Computed values

Task: estimate the DFT (r2SCAN) result for CaSeO3 [Pnma, no. 62] (at 600 kelvin).
Answer: median mean free path of heat carriers 8.9 nm, thermal-conductivity-weighted median phonon group velocity 2.5 km/s and median lifetime of heat-carrying phonons 3.2 ps

Q: What does DFT (r2SCAN) give for ordered TiGe0.5Si1.5 [C2221, no. 20] (at 300 kelvin)?
A: The median mean free path of heat carriers is 77 nm, the thermal-conductivity-weighted median phonon group velocity is 4.0 km/s and the median lifetime of heat-carrying phonons is 15 ps.

Q: What does DFT (r2SCAN) give for NaCe3GeS7 [P63, no. 173] (at 300 kelvin)?
A: The median mean free path of heat carriers is 42 nm, the thermal-conductivity-weighted median phonon group velocity is 2.6 km/s and the median lifetime of heat-carrying phonons is 13 ps.

Task: estimate the r²SCAN+rVV10 result for Mg2ZnBi2 [Ibam, no. 72] (at 300 kelvin).
Answer: median mean free path of heat carriers 30 nm, thermal-conductivity-weighted median phonon group velocity 1.5 km/s and median lifetime of heat-carrying phonons 17 ps

Q: What does DFT (r2SCAN) give for EuSnTeO6 [P312, no. 149] (at 300 kelvin)?
A: The median mean free path of heat carriers is 31 nm, the thermal-conductivity-weighted median phonon group velocity is 2.6 km/s and the median lifetime of heat-carrying phonons is 13 ps.

Q: What does DFT (r2SCAN) give for Cu2MgO4 [I41/a] (at 600 K)?
A: The median mean free path of heat carriers is 8.7 nm, the thermal-conductivity-weighted median phonon group velocity is 3.5 km/s and the median lifetime of heat-carrying phonons is 2.3 ps.

Task: estimate the r²SCAN+rVV10 result for Ga2Se3 [I41md, no. 109] (at 300 kelvin).
Answer: median mean free path of heat carriers 86 nm, thermal-conductivity-weighted median phonon group velocity 1.8 km/s and median lifetime of heat-carrying phonons 46 ps

Q: What does r²SCAN+U give for CeNbO4 [C2/c] (at 600 K)?
A: The median mean free path of heat carriers is 2.8 nm, the thermal-conductivity-weighted median phonon group velocity is 2.7 km/s and the median lifetime of heat-carrying phonons is 1.1 ps.

Q: What does DFT (r2SCAN) give for orthorhombic Ba2SiO4 [Pnma] (at 300 K)?
A: The median mean free path of heat carriers is 8.6 nm, the thermal-conductivity-weighted median phonon group velocity is 2.2 km/s and the median lifetime of heat-carrying phonons is 3.5 ps.

Q: What does r²SCAN+rVV10 give for Sr5Al2As6 [Pbam] (at 300 K)?
A: The median mean free path of heat carriers is 32 nm, the thermal-conductivity-weighted median phonon group velocity is 2.5 km/s and the median lifetime of heat-carrying phonons is 12 ps.

Q: What does DFT (r2SCAN) give for Pb2OClF [Cmme, no. 67] (at 300 kelvin)?
A: The median mean free path of heat carriers is 8.0 nm, the thermal-conductivity-weighted median phonon group velocity is 1.5 km/s and the median lifetime of heat-carrying phonons is 6.2 ps.

Task: estimate the r²SCAN+rVV10 result for AgMgZn2Se4 [I-42m] (at 300 K).
Answer: median mean free path of heat carriers 22 nm, thermal-conductivity-weighted median phonon group velocity 1.7 km/s and median lifetime of heat-carrying phonons 13 ps

Task: estimate the r²SCAN+rVV10 result for BaSrAg2P2 [P-3m1, no. 164] (at 300 kelvin).
Answer: median mean free path of heat carriers 22 nm, thermal-conductivity-weighted median phonon group velocity 2.0 km/s and median lifetime of heat-carrying phonons 12 ps

Q: What does r²SCAN+U give for ZnMn2GeO6 [R3, no. 146] (at 600 kelvin)?
A: The median mean free path of heat carriers is 18 nm, the thermal-conductivity-weighted median phonon group velocity is 3.6 km/s and the median lifetime of heat-carrying phonons is 4.4 ps.

Task: estimate the r²SCAN+rVV10 result for Sr2GaSiP [P21/m, no. 11] (at 600 kelvin).
Answer: median mean free path of heat carriers 11 nm, thermal-conductivity-weighted median phonon group velocity 2.2 km/s and median lifetime of heat-carrying phonons 5.1 ps

Task: estimate the DFT (r2SCAN) result for Ga2SeS2 [Cc, no. 9] (at 600 kelvin).
Answer: median mean free path of heat carriers 45 nm, thermal-conductivity-weighted median phonon group velocity 2.2 km/s and median lifetime of heat-carrying phonons 18 ps